{"formula": "cubic cesium sodium lanthanum bromide", "xc": "r²SCAN+rVV10", "magnetic moment per formula unit [μB]": 0.00}
{"formula": "CuFeTaO4F2", "sg": "Pna21", "xc": "r²SCAN+U", "total spin moment [μB/formula unit]": 0.00}
{"formula": "CoPd2", "sg": "I4/mmm", "xc": "DFT (r2SCAN)", "magnetic moment [μB per formula unit]": 2.72}
{"formula": "La3SbSe3", "sg": "Pnma", "xc": "HSEsol", "total spin moment [μB per formula unit]": 0.00}
{"formula": "Be2GeO4", "sg": "Pnma", "xc": "DFT (r2SCAN)", "net moment [μB/formula unit]": 0.00}
{"formula": "V2MnCo", "sg": "P4/mmm", "xc": "vdW-DF-cx", "magnetic moment [μB per formula unit]": 1.55}
{"formula": "AgCo(SeO4)2", "sg": "C2/m", "xc": "r²SCAN+U", "net moment per formula unit [μB]": 0.00}
{"formula": "Ir2VO6", "sg": "P42/mnm", "xc": "DFT (r2SCAN)", "total magnetic moment per formula unit [μB]": 0.00}